## Ba₂Cu₂HfS₅ (No. 12), electron carriers
r2SCAN + SOC results
remark: The undoped crystal's own electrons and holes change the coefficient by 10 μV/K or more up to 10¹⁹ per cm³ at 600 K and up to 10¹⁹ at 900 K, and the second set's often at heavier doping and lower temperature too. Those values hang on the gap, and on giving electrons and holes the same relaxation time. r2SCAN usually makes a gap too narrow. HSE06 gives these bands a gap of 1.07 eV
Seebeck coefficient at 600 K (doping 1e+18 per cm³): -274 μV/K
Seebeck coefficient at 600 K (doping 1e+19 per cm³): -356 μV/K
Seebeck coefficient at 600 K (doping 1e+20 per cm³): -187 μV/K
Seebeck coefficient at 600 K (doping 1e+21 per cm³): -53 μV/K